First-principles data

triclinic C12H14O16Zn3 (P-1) was studied in r2SCAN+rVV10 shifted to the HSE06 gap, where its n_∞ equals 1.62, its high-frequency dielectric constant equals 2.62, its optical constant n at 589 nm equals 1.63, its birefringence Δn at long wavelengths equals 0.154, its birefringence Δn at 589 nm equals 0.162 and its Abbe number V_d equals 63.

monoclinic Bi2Sn3S6 (C2/m) was studied in r2SCAN+rVV10 shifted to the HSE06 gap, where its n_∞ equals 3.92, its high-frequency dielectric constant equals 15.4, its optical constant n at 589 nm equals 4.45, its birefringence Δn at long wavelengths equals 0.461, its birefringence Δn at 589 nm equals 1.001 and its direct absorption edge (α = 1 μm⁻¹) equals 0.87 eV.

Within r2SCAN+rVV10 shifted to the HSE06 gap, orthorhombic SrLaAuTe2Se (Cmcm) is found to have a n_∞ of 2.94, a high-frequency dielectric constant of 8.64, an optical constant n at 589 nm of 3.48, a birefringence Δn at long wavelengths of 0.096, a birefringence Δn at 589 nm of 0.139 and a direct absorption edge (α = 1 μm⁻¹) of 1.74 eV.

Within r2SCAN+rVV10 shifted to the HSE06 gap, rhombohedral ordered Cs0.625Rb0.375Br (R-3m) is found to have a n_∞ of 1.61, a high-frequency dielectric constant of 2.61, an optical constant n at 589 nm of 1.64, a birefringence Δn at long wavelengths of 0.001, a birefringence Δn at 589 nm of 0.001 and an Abbe number V_d of 38.

Within r2SCAN shifted to the HSE06 gap, orthorhombic Sb2O5 (Cmmm) is found to have a n_∞ of 1.90, a high-frequency dielectric constant of 3.60, an optical constant n at 589 nm of 2.03, a birefringence Δn at long wavelengths of 0.033, a birefringence Δn at 589 nm of 0.073 and a direct absorption edge (α = 1 μm⁻¹) of 2.16 eV. Measurements on Sb2O5 (C2/c) find a refractive index of 2 (at 589 nm).

trigonal RbKPuCl6 (P-31c) was studied in r2SCAN+rVV10 shifted to the HSE06 gap, where its n_∞ equals 1.64, its high-frequency dielectric constant equals 2.69, its optical constant n at 589 nm equals 1.67, its birefringence Δn at long wavelengths equals 0.040, its birefringence Δn at 589 nm equals 0.047 and its Abbe number V_d equals 26.

Within r2SCAN shifted to the HSE06 gap, monoclinic NaAlAs2O7 (P2_1/c) is found to have a n_∞ of 1.71, a high-frequency dielectric constant of 2.92, an optical constant n at 589 nm of 1.73, a birefringence Δn at long wavelengths of 0.018, a birefringence Δn at 589 nm of 0.018 and an Abbe number V_d of 55.

Within r2SCAN shifted to the HSE06 gap, monoclinic Na2LaYS4 (P2/m) is found to have a n_∞ of 2.21, a high-frequency dielectric constant of 4.87, an optical constant n at 589 nm of 2.32, a birefringence Δn at long wavelengths of 0.116, a birefringence Δn at 589 nm of 0.142 and an Abbe number V_d of 15.

Within r2SCAN+rVV10 shifted to the HSE06 gap, triclinic C23H16S (P-1) is found to have a n_∞ of 1.97, a high-frequency dielectric constant of 3.87, an optical constant n at 589 nm of 2.08, a birefringence Δn at long wavelengths of 0.546, a birefringence Δn at 589 nm of 0.695 and an Abbe number V_d of 9.2.

Within r2SCAN+U+rVV10 shifted to the HSE06 gap, monoclinic KTl2WCl8 (P2/m) is found to have a n_∞ of 2.25, a high-frequency dielectric constant of 5.07, an optical constant n at 589 nm of 1.73, a birefringence Δn at long wavelengths of 0.561, a birefringence Δn at 589 nm of 0.685 and a direct absorption edge (α = 1 μm⁻¹) of 1.38 eV.

Within r2SCAN+rVV10 shifted to the HSE06 gap, orthorhombic C5H4NI (Fdd2) is found to have a n_∞ of 1.88, a high-frequency dielectric constant of 3.55, an optical constant n at 589 nm of 1.94, a birefringence Δn at long wavelengths of 0.498, a birefringence Δn at 589 nm of 0.562 and an Abbe number V_d of 21.

monoclinic (NH4)2NaVF6 (C2/m) was studied in r2SCAN+U shifted to the HSE06 gap, where its n_∞ equals 1.47, its high-frequency dielectric constant equals 2.15, its optical constant n at 589 nm equals 1.47, its birefringence Δn at long wavelengths equals 0.038, its birefringence Δn at 589 nm equals 0.040 and its Abbe number V_d equals 84.

Within r2SCAN shifted to the HSE06 gap, BaSr(CN2)Cl2 (Cm) is found to have a n_∞ of 1.75, a high-frequency dielectric constant of 3.07, an optical constant n at 589 nm of 1.78, a birefringence Δn at long wavelengths of 0.231, a birefringence Δn at 589 nm of 0.253 and an Abbe number V_d of 38.

orthorhombic Cs3AsO4 (Pnma) was studied in r2SCAN shifted to the HSE06 gap, where its n_∞ equals 1.68, its high-frequency dielectric constant equals 2.81, its optical constant n at 589 nm equals 1.70, its birefringence Δn at long wavelengths equals 0.003, its birefringence Δn at 589 nm equals 0.003 and its Abbe number V_d equals 49.

monoclinic Rb2NaTl3Br6 (C2/m) was studied in r2SCAN+rVV10 shifted to the HSE06 gap, where its n_∞ equals 1.90, its high-frequency dielectric constant equals 3.60, its optical constant n at 589 nm equals 1.96, its birefringence Δn at long wavelengths equals 0.008, its birefringence Δn at 589 nm equals 0.010 and its Abbe number V_d equals 21.

triclinic C36H44 (P-1) was studied in r2SCAN+rVV10 shifted to the HSE06 gap, where its n_∞ equals 1.90, its high-frequency dielectric constant equals 3.60, its optical constant n at 589 nm equals 2.04, its birefringence Δn at long wavelengths equals 0.655, its birefringence Δn at 589 nm equals 0.944 and its direct absorption edge (α = 1 μm⁻¹) equals 3.09 eV.

Within r2SCAN shifted to the HSE06 gap, monoclinic Ba2SrTeO6 (C2/m) is found to have a n_∞ of 1.87, a high-frequency dielectric constant of 3.50, an optical constant n at 589 nm of 1.90, a birefringence Δn at long wavelengths of 0.013, a birefringence Δn at 589 nm of 0.013 and an Abbe number V_d of 47.

cubic VIrSi (F-43m) was studied in r2SCAN shifted to the HSE06 gap, where its n_∞ equals 4.47, its high-frequency dielectric constant equals 19.9, its optical constant n at 589 nm equals 7.77, its direct absorption edge (α = 1 μm⁻¹) equals 1.99 eV, its calculated excess of the optical onset over the energy gap equals 0.84 eV and its direct absorption edge (α = 10 μm⁻¹) equals 2.07 eV.

triclinic CuCo2(AsO4)2 (P-1) was studied in r2SCAN+U shifted to the HSE06 gap, where its n_∞ equals 1.86, its high-frequency dielectric constant equals 3.44, its optical constant n at 589 nm equals 1.90, its birefringence Δn at long wavelengths equals 0.129, its birefringence Δn at 589 nm equals 0.156 and its Abbe number V_d equals 27.

Within r2SCAN shifted to the HSE06 gap, KDyP4O12 (C2/c) is found to have a n_∞ of 1.61, a high-frequency dielectric constant of 2.58, an optical constant n at 589 nm of 1.62, a birefringence Δn at long wavelengths of 0.027, a birefringence Δn at 589 nm of 0.028 and an Abbe number V_d of 81.

Fr2Mg2Te3 (C2/m) was studied in r2SCAN+rVV10 shifted to the HSE06 gap, where its n_∞ equals 2.18, its high-frequency dielectric constant equals 4.77, its optical constant n at 589 nm equals 2.33, its birefringence Δn at long wavelengths equals 0.024, its birefringence Δn at 589 nm equals 0.025 and its direct absorption edge (α = 1 μm⁻¹) equals 3.00 eV.

C6H12ClCuNO5 (Cc) was studied in r2SCAN+rVV10 shifted to the HSE06 gap, where its n_∞ equals 1.64, its high-frequency dielectric constant equals 2.69, its optical constant n at 589 nm equals 1.66, its birefringence Δn at long wavelengths equals 0.039, its birefringence Δn at 589 nm equals 0.044 and its Abbe number V_d equals 46.

triclinic Bi4V2O11 (P1) was studied in r2SCAN shifted to the HSE06 gap+SOC, where its n_∞ equals 2.17, its high-frequency dielectric constant equals 4.70, its optical constant n at 589 nm equals 2.26, its birefringence Δn at long wavelengths equals 0.088, its birefringence Δn at 589 nm equals 0.100 and its Abbe number V_d equals 17. In the lab, Bi2VO5.5 (alloy) shows a refractive index of 2.4 (film, at 532 nm).

C18H17ClO2S (P-1) was studied in r2SCAN+rVV10 shifted to the HSE06 gap, where its n_∞ equals 1.81, its high-frequency dielectric constant equals 3.29, its optical constant n at 589 nm equals 1.87, its birefringence Δn at long wavelengths equals 0.263, its birefringence Δn at 589 nm equals 0.299 and its Abbe number V_d equals 20.

monoclinic CuSc2B4O10 (P2_1/c) was studied in r2SCAN shifted to the HSE06 gap, where its n_∞ equals 1.84, its high-frequency dielectric constant equals 3.40, its optical constant n at 589 nm equals 1.87, its birefringence Δn at long wavelengths equals 0.066, its birefringence Δn at 589 nm equals 0.072 and its Abbe number V_d equals 55.

Within r2SCAN shifted to the HSE06 gap, monoclinic Li2Be2O3 (C2/c) is found to have a n_∞ of 1.64, a high-frequency dielectric constant of 2.70, an optical constant n at 589 nm of 1.66, a birefringence Δn at long wavelengths of 0.016, a birefringence Δn at 589 nm of 0.017 and an Abbe number V_d of 85.

monoclinic K3GaSe3 (C2/m) was studied in r2SCAN+rVV10 shifted to the HSE06 gap, where its n_∞ equals 2.00, its high-frequency dielectric constant equals 4.00, its optical constant n at 589 nm equals 2.09, its birefringence Δn at long wavelengths equals 0.086, its birefringence Δn at 589 nm equals 0.104 and its Abbe number V_d equals 15.

cubic ThRhBi (F-43m) was studied in r2SCAN+rVV10 shifted to the HSE06 gap, where its n_∞ equals 4.29, its high-frequency dielectric constant equals 18.4, its optical constant n at 589 nm equals 5.28, its direct absorption edge (α = 1 μm⁻¹) equals 1.16 eV, its calculated excess of the optical onset over the energy gap equals 0.14 eV and its direct absorption edge (α = 10 μm⁻¹) equals 1.62 eV.

Within r2SCAN+U shifted to the HSE06 gap, CuFeAsO6 (C2/c) is found to have a n_∞ of 2.78, a high-frequency dielectric constant of 7.70, an optical constant n at 589 nm of 3.36, a birefringence Δn at long wavelengths of 0.249, a birefringence Δn at 589 nm of 0.504 and a direct absorption edge (α = 1 μm⁻¹) of 2.17 eV.

Within r2SCAN+rVV10 shifted to the HSE06 gap, K4HfS4 (P-1) is found to have a n_∞ of 1.86, a high-frequency dielectric constant of 3.48, an optical constant n at 589 nm of 1.93, a birefringence Δn at long wavelengths of 0.030, a birefringence Δn at 589 nm of 0.035 and an Abbe number V_d of 19.

BaPbSe2 (Pmm2) was studied in r2SCAN shifted to the HSE06 gap+SOC, where its n_∞ equals 3.13, its high-frequency dielectric constant equals 9.80, its optical constant n at 589 nm equals 3.82, its birefringence Δn at long wavelengths equals 0.280, its birefringence Δn at 589 nm equals 0.743 and its direct absorption edge (α = 1 μm⁻¹) equals 1.04 eV.

Within r2SCAN shifted to the HSE06 gap+SOC, monoclinic PbTeF6 (P2_1/c) is found to have a n_∞ of 1.74, a high-frequency dielectric constant of 3.01, an optical constant n at 589 nm of 1.76, a birefringence Δn at long wavelengths of 0.070, a birefringence Δn at 589 nm of 0.077 and an Abbe number V_d of 35.